Computed values

| compound | symmetry | system | method | remark | surface energy [J/m²] |
|---|---|---|---|---|---|
| Al11Cr4 | P-1 | (001) face, outermost layer Cr, subsurface Al | r²SCAN | - | 1.37 |
| TiCu4S4 | I-42m | (001) face | r²SCAN | - | 0.35 |
| MoB4 | P63/mmc | (20-21) face | r²SCAN | - | 2.93 |
| Mg5SeS4 | I4/mmm | (110) face | r²SCAN | - | 0.44 |
| V2GeAs | P21/m | (101) face | r²SCAN | - | 1.55 |
| CaAs2O6 | P-31m | (2-1-12) face | r²SCAN+rVV10 | - | 1.15 |
| MnPd7P2 | I4/mmm | (103) surface, ending in half a plane of Pd over Pd and Pd | r²SCAN | - | 1.31 |
| Ag16Mg8Ge7O28(CO4) | I-4 | (100) surface | r²SCAN | perhaps lowered by a distortion | 1.14 |
| Hf2YCa3As6 | C2/m | (010) face, 11.9 Å film | PBEsol | - | 1.18 |
| Y5CuGa4 | P4/mmm | (101) surface, 13.7 Å film | HSE06 | doubtful: it includes the strain energy of another functional's geometry | 1.35 |
| Ga2TlRbTe3 | P2/m | (021) face | r²SCAN+rVV10 | - | 0.34 |
| CdCu3As4 | I-42m | (001) face | r²SCAN+rVV10 | perhaps lowered by a distortion | 0.30 |
| CdSe | P42/mnm | (001) face, 8.6 Å film | r²SCAN+D3(BJ)-ATM+SOC | doubtful: it includes the strain energy of another functional's geometry | 0.46 |
| BaTeSe3 | Pnma | (011) face, outermost layer half a layer of Te, subsurface Se | r²SCAN+rVV10 | - | 0.41 |
| Ge8Te7Se | R3m | (11-20) face, outermost layer half a layer of Ge2Te4, subsurface Ge | r²SCAN+rVV10 | - | 0.45 |
| Sn6SiO8 | P63mc | (10-10) face | r²SCAN | - | 0.24 |
| RhNi | I41/amd | (100) surface, 7.2 Å film | PET-OMat-S (machine-learned potential) | - | 2.32 |
| AgNb3 | P4/mmm | (001) face | r²SCAN+rVV10 | - | 1.90 |
| SrZnO2 | Pnma | (102) surface | r²SCAN | - | 1.17 |
| Ag6LaSr2 | P6/mmm | (10-10) face, 21.3 Å film | HISS | doubtful: it includes the strain energy of another functional's geometry | 0.69 |
| Cu(CO)(HSO4) | P21/c | (20-1) face | r²SCAN+rVV10 | - | 0.17 |
| NaSr2AlP3 | C2/m | (110) surface | r²SCAN+rVV10 | may be polar | 0.87 |
| C3H4KN3OS3 | P-1 | (101) face, outermost layer KH, subsurface 2 O, S, H and KC6H6N5S2 | r²SCAN+rVV10 | - | 0.20 |
| TaHfVC3 | I4mm | (100) face, 6.3 Å film | HSE06 | doubtful: it includes the strain energy of another functional's geometry | 3.28 |